formula & space group & system & theory & result \\
\hline
ordered Rb$_{0.5}$K$_{2.5}$P & P3m1 & biaxial ε$_∥$ = -0.75%, (0001) plane & PET-OMat-S+D3(BJ) (machine-learned potential) & lowest optical phonon at the zone centre (negative if imaginary) 53.38 cm⁻¹ \\
Zr2V3Ni & R-3m & - & r²SCAN & hydrostatic bulk modulus 130 GPa \\
K$_{3}$GaS$_{3}$ & P2$_{1}$/c & - & r²SCAN+rVV10 & vibrational free energy (50 K) 29 meV/atom; vibrational free energy (100 K) 24 meV/atom; vibrational free energy (200 K) 2 meV/atom; vibrational free energy (298 K) -30 meV/atom; vibrational free energy (600 K) -174 meV/atom; vibrational free energy (1000 K) -423 meV/atom \\
K$_{2}$PdP$_{2}$ & Cmcm & - & r²SCAN and r²SCAN+rVV10 & highest polar longitudinal frequency 468 cm-1 \\
Sr$_{2}$PdAuN & P4/mmm & - & r²SCAN & absorption of a small sphere in water (400 to 700 nm) 21 μm²/μm³; absorption of a small sphere in water (700 to 1350 nm) 8.5 μm²/μm³ \\
TiNi$_{3}$Pt$_{4}$ & I4/mmm & - & r²SCAN+SOC & spin magnetisation 0.31 T \\
HoP5 & P21/m & - & r²SCAN & electronic permittivity 11.6; ionic permittivity 1.94; refractive index 3.41; birefringence 0.185; reflectance below the gap 0.299; electronic polarisability 22.5 Å³ per formula unit \\
YBiTeO6 & P-31c & electrons & r²SCAN+SOC & Seebeck coefficient at 600 K (doping 1e+18 per cm³) -632 μV/K; Seebeck coefficient at 600 K (doping 1e+19 per cm³) -436 μV/K; Seebeck coefficient at 600 K (doping 1e+20 per cm³) -259 μV/K; Seebeck coefficient at 600 K (doping 1e+21 per cm³) -114 μV/K \\
CrB-type NbB & Cmcm & (001) plane strained biaxially by +0.8% & r²SCAN & lowest optical phonon at the zone centre (negative if imaginary) 215.5 cm⁻¹ \\
Ga(010)/N-terminated TaN(0001) (tungsten carbide structure) interface & - & - & r²SCAN+rVV10 & work of separation 2.85 J/m²; contact angle 0 degrees; spacing 1.48 Å \\
4H-PbI2 & P63mc & at 300 K & r²SCAN+rVV10 & lattice thermal conductivity within one 100 nm grain (a) 0.70 W/(m K); lattice thermal conductivity within one 100 nm grain (b) 0.70 W/(m K); lattice thermal conductivity within one 100 nm grain (c) 0.29 W/(m K) \\
MnP-type CoP & - & (011) slab, terminated by P over Co & r²SCAN & surface energy 1.13 J/m² \\